Within r2SCAN, CoFeSb4 [P2/m] is found to have an E_hull of 94 meV atom⁻¹, a cohesive energy (E_coh) of 3.26 eV per atom, a density of states at the Fermi energy of 0.20 per eV per atom, an unrenormalized Sommerfeld coefficient γ0 of 2.88 mJ/(mol K²), a crystal density of 8.19 g cm⁻³ and a heat of formation with spin-orbit effects included of 0.002 eV per atom.
SbSe [C2/m] was studied in r2SCAN+rVV10, where its E_hull equals 90 meV atom⁻¹, its cohesive energy (E_coh) equals 2.90 eV per atom, its density of states at the Fermi energy equals 0.07 per eV per atom, its unrenormalized Sommerfeld coefficient γ0 equals 0.36 mJ/(mol K²), its crystal density equals 5.64 g cm⁻³ and its heat of formation with spin-orbit effects included equals -0.149 eV per atom.
BrGdHN [P6_3mc] was studied in r2SCAN+rVV10, where its entropy of lattice vibrations at 50 K equals 14.0 J/(mol K), its entropy of lattice vibrations at 100 K equals 38.0 J/(mol K), its entropy of lattice vibrations at 200 K equals 75.2 J/(mol K), its entropy of lattice vibrations at 298 K equals 102.8 J/(mol K), its entropy of lattice vibrations at 600 K equals 159.6 J/(mol K) and its entropy of lattice vibrations at 1000 K equals 205.2 J/(mol K).
ordered Ti0.5Zr0.5N [P-6m2] was studied in PBEsol+DMFT, where its electronic specific-heat coefficient γ equals 1.570 mJ/(mol K²).
Within r2SCAN, Ta6MnRu [I4/mmm] is found to have an E_hull of 43 meV atom⁻¹, a cohesive energy (E_coh) of 7.32 eV per atom, a density of states at the Fermi energy of 0.49 per eV per atom, an unrenormalized Sommerfeld coefficient γ0 of 9.20 mJ/(mol K²), a crystal density of 15.63 g cm⁻³ and a heat of formation with spin-orbit effects included of -0.172 eV per atom.
C5H4CoNO3P [P2_1/c] was studied in r2SCAN+rVV10, where its Cv(50 K) equals 34 J/(mol K), its Cv(100 K) equals 70 J/(mol K), its Cv(200 K) equals 125 J/(mol K), its Cv(298 K) equals 168 J/(mol K), its Cv(600 K) equals 258 J/(mol K) and its Cv(1000 K) equals 310 J/(mol K).
Cu4Ge2NiS7 [C2] was studied in r2SCAN, where its E_hull equals 9 meV atom⁻¹, its cohesive energy (E_coh) equals 3.90 eV per atom, its density of states at the Fermi energy equals 0.05 per eV per atom, its unrenormalized Sommerfeld coefficient γ0 equals 1.5 mJ/(mol K²) and its crystal density equals 4.49 g cm⁻³. Experiment gives it a density of 4.44 g/cm³ (monoclinic, calculated from X-ray cell).
Within r2SCAN+rVV10, Ag2GeHgSe3Te [Cm] is found to have an entropy of lattice vibrations at 50 K of 97.6 J/(mol K), an entropy of lattice vibrations at 100 K of 185.6 J/(mol K), an entropy of lattice vibrations at 200 K of 304.0 J/(mol K), an entropy of lattice vibrations at 298 K of 379.2 J/(mol K), an entropy of lattice vibrations at 600 K of 516.8 J/(mol K) and an entropy of lattice vibrations at 1000 K of 617.6 J/(mol K).